According to harmonic phonons (r2SCAN, with PBEsol+U's Born charges), Li2EuHfF8 in I-4 has a Li-sublattice mean force constant at the r2SCAN level of 65 N/m and a one-dimensional root-mean-square displacement of lithium at 298 K from r2SCAN of 0.119 angstrom.